- Zr6Cu7Zn16 (#225): DFT-PBEsol total magnetic moment per formula unit 0.00 μB
- Ag2MnCoO3 (P212121): DFT-r2SCAN (remark: another spin order may be lower) magnetic moment 2.00 μB/formula unit
- In2AsTe3 (Immm): r²SCAN+rVV10 net magnetic moment per f.u. 0.00 μ_B
- TbInF4 (#156): DFT-r2SCAN (remark: 4f moments left out) net magnetic moment 0.00 μB per formula unit
- RbRhF6 (#166): r²SCAN+rVV10 (remark: another spin order may be lower) total magnetic moment 2.0 μB per formula unit
- AgFe2SbTe4 (#39): DFT-HSE06 (remark: not the ground state) magnetic moment 8.00 μB per formula unit
- Sr24W7SeO48 (#2): r²SCANh magnetic moment 0.00 μB/formula unit
- NaTi3Ru3AlTe (#119): DFT-r2SCAN total magnetic moment 0.00 μB per formula unit